Computed values

formula & symmetry & functional & magnetic moment per atom [μ_B/atom] & lab value \\
\hline
MnAl3 & I4/mmm & r2SCAN & 0.00 & - \\
FeGe & I-4m2 & r2SCAN & 0.00 & FeGe (B20, P213): saturation moment per atom 0.5 μB (bulk, field-saturated helimagnet) \\
TlVPS$_5$ & C2/m & r2SCAN & 0.12 & - \\
Sr2CuO2(CO3) & I-42m & r2SCAN+U & 0.00 & - \\
FePdPt$_2$ & R3m & r2SCAN & 1.04 & - \\
ordered CrBr$_{1.5}$Cl$_{1.5}$ & R32 & r2SCAN+U & 0.75 & - \\
PdSiSe$_3$ & Cmmm & r2SCAN+rVV10 & 0.00 & - \\
GdMn5P3 & Cmcm & PBE+U & 0.22 & - \\
BiScNbO$_6$ & P4$_2$nm & r2SCAN & 0.00 & - \\